First-principles data

formula & space group & system & theory & G [GPa] & Young modulus [GPa] & measured \\
\hline
NaCrGe2O6 & C2/c & - & r2SCAN & 56 & 141 & - \\
Cs2MnTe2 & Ibam & - & r2SCAN+rVV10 & 4 & 12 & - \\
hcp rhenium & - & no spin & r2SCAN & 182 & 472 & Re (P63/mmc): shear modulus = 178.6 GPa, Young's modulus = 469 GPa (297 K) \\
double perovskite Ca2ScTaO6 & - & - & r2SCAN & 98 & 247 & - \\
stannite-type silver zinc tin sulfide & - & - & r2SCAN+rVV10 & 17 & 46 & - \\
LiScSi & P-62m & - & PBE & 54 & 129 & - \\
ThBe2C2 & Fddd & - & PBE & 81 & 209 & - \\
ZrPtCuIn & F-43m & - & r2SCAN & 40 & 111 & - \\
BaMgSi2O6 & I4/mmm & no spin & r2SCAN+rVV10 & 24.3 & 66.8 & - \\
YIrH6 & R-3m & - & r2SCAN & 49 & 123 & - \\
SrCa2Mn2O7 & I4/mmm & - & r2SCAN & 105.4 & 262 & - \\
LuPt2Sn & P6_3/mmc & - & PBE & 49.6 & 132 & - \\